Computed values

| Crystal | Space group | measured | Method | Cv (T = 50 K) [J/(mol K)] | Cv (T = 100 K) [J/(mol K)] | Cv (T = 200 K) [J/(mol K)] | Cv (T = 298 K) [J/(mol K)] | Cv (T = 600 K) [J/(mol K)] | Cv (T = 1000 K) [J/(mol K)] |
|---|---|---|---|---|---|---|---|---|---|
| tetragonal NaEuCu₂F₈ (sodium europium copper fluoride) | I422 | - | DFT-r2SCAN | 53 | 133 | 223 | 258 | 288 | 295 |
| orthorhombic Sr₂CaP₂ (strontium calcium phosphide) | Cmc2₁ | - | r2SCAN+rVV10 | 39.5 | 80.5 | 109.5 | 117.5 | 123.0 | 124.0 |
| trigonal Bi₂Sn₂Te₅ (bismuth tin telluride) | P3̄m1 | - | r2SCAN+rVV10 | 144.9 | 198.9 | 217.8 | 221.4 | 224.1 | 224.1 |
| hexagonal Ca₃SbBO₃ | P6₃/mmc | - | DFT-r2SCAN | 33.6 | 85.6 | 132.8 | 153.6 | 180.8 | 191.2 |
| gallium antimonide (GaSb) | - | heat capacity = 11.6 cal/(mol K) (298 K, calorimetry) | r2SCAN+rVV10 | 18.0 | 34.0 | 44.8 | 47.4 | 49.2 | 49.6 |
| rhombohedral Cs₅As₂Br₁₂ | R3̄m | - | r2SCAN+rVV10 | 296 | 408 | 456 | 466 | 471 | 473 |
| tetragonal SnMoO₄ (tin molybdenum oxide) | I4₁md | - | DFT-r2SCAN | 10.8 | 39.6 | 87.0 | 112.8 | 138.6 | 145.2 |
| trirutile lithium hexafluorotitanate (Li2TiF6) | - | - | DFT-r2SCAN | 24.3 | 77.4 | 149.4 | 181.8 | 211.5 | 219.6 |